## intermetallic Ni₅Cu (P4/mmm, #123)
r²SCAN results
volume of the conventional unit cell: 63.91 Å³
number of atoms in the cell: 6

## Ca4H5F3 (P-43m)
r²SCAN results
volume of the unit cell (12 atoms): 160.3 Å³
volume per atom: 13.36 Å³

## intermetallic LiRu₂Rh₂ (R3̄m, #166)
r²SCAN results
cell volume (hexagonal axes, 15 atoms): 203.6 Å³
volume per atom: 13.57 Å³

## rutile-type WO₂
PBE+D3(BJ)-ATM results
volume of the unit cell (6 atoms): 66.77 Å³

## Ti₂Zn₃GeN₆ (Cm, #8)
r²SCAN results
unit cell volume (Z = 2): 283.7 Å³

## Sn₂Si₃CGe₄ (Imm2, #44)
PET-OMat-S (machine-learned potential) results
cell volume: 438.7 Å³
number of atoms in the cell: 20

## monoclinic tetrathiafulvalene (C₆H₄S₄)
r2SCAN+D3(BJ) results
cell volume V: 379.4 Å³
number of atoms in the cell: 28
volume per atom: 13.55 Å³

## Cu₂GaAlSe₄ (copper gallium aluminum selenide) (I4̄2m, #121)
B1WC results
volume of the unit cell (16 atoms): 339.6 Å³

## CuBGeS₄ (I4̄, #82)
GGA-PBEsol results
unit-cell volume: 245.2 Å³
number of atoms in the cell: 14

## GeSBrCl (Pna21)
r²SCAN results
unit-cell volume (Z = 4): 502.7 Å³

## intermetallic Au₂In₄Bi (I4mm, #107)
r²SCAN results
unit cell volume: 337.4 Å³
number of formula units Z: 2
volume per atom: 24.10 Å³

## Ca2AlNbO6 (P21/c)
r²SCAN results
cell volume: 221.2 Å³
number of formula units Z: 2

## VTe4 (P4/nbm)
r2SCAN+rVV10 results
unit cell volume (10 atoms): 283.8 Å³

## B2 CoAl (Pm3̄m, #221)
GGA-PBE results
conventional cell volume (2 atoms): 23.32 Å³

## NiCu9Au2 (P-1)
r²SCAN results
unit-cell volume: 149.2 Å³
number of atoms in the cell: 12

## In₆AsN₅ (P31m, #157)
PBEsol0 results
unit cell volume (Z = 1): 200.0 Å³
volume per atom: 16.67 Å³

## FeBaPoO₆ (C2, #5)
r2SCAN+U results
conventional cell volume (18 atoms): 283.5 Å³

## K₂MnWO₅ (potassium manganese tungsten oxide) (P4mm, #99)
r2SCAN+U results
unit-cell volume (Z = 1): 126.5 Å³

## Mg₁₆Hf₇TcO₃₂ (magnesium hafnium technetium oxide) (C2/m, #12)
HSEsol results
volume of the conventional unit cell: 1393 Å³
number of formula units Z: 2
volume per atom: 12.44 Å³

## Pd5Ag2Zn (I4/mmm)
r²SCAN results
volume of the unit cell (Z = 2): 244.2 Å³

## intermetallic NiBe₃ (P4/mmm, #123)
r²SCAN results
unit cell volume (12 atoms): 100.4 Å³

## Mg2OTe (Pmmn)
r²SCAN results
conventional cell volume (8 atoms): 140.6 Å³

## MgB₂GeO₆ (R3̄, #148)
LDA results
volume of the conventional unit cell (hexagonal axes, Z = 3): 254.0 Å³

## In₂Se₅ (indium selenide) (Cc, #9)
r2SCAN+rVV10 results
unit cell volume: 775.9 Å³
number of formula units Z: 4